First-principles data

Al1 Cu1 Se4 Sn1 (I$\bar{4}$), aluminum antisite on the tin site by DFT-HSE06 → transition level above valence band (0/-1) 0.07 eV, transition level below conduction band (0/-1) 1.52 eV
Al1 Mg2 Ni1 (P6$_{3}$/mmc), under uniaxial strain of -1.5% in the [1$\bar{1}$00] direction by MS-PBEl → density of states within about 0.2 eV of the Fermi level 0.323 states/eV per atom
Al1 Cu5 (Cmmm) by DFT-r2SCAN → elastic constant (C11) 183 GPa, elastic constant (C12) 139 GPa, elastic constant (C13) 141 GPa, elastic constant (C22) 184 GPa, elastic constant (C23) 141 GPa, elastic constant (C33) 183 GPa
Li3 Pt2 Si1 (I4$_{1}$/amd) by DFT-r2SCAN → formation energy -0.74 eV per atom